Calculated properties

[the RPA on the spins' coupling (on r²SCAN+U's orbitals)] MnB2O4 in P21/c: RPA energy difference ΔE = E(AFM) − E(FM) = -6 meV per magnetic atom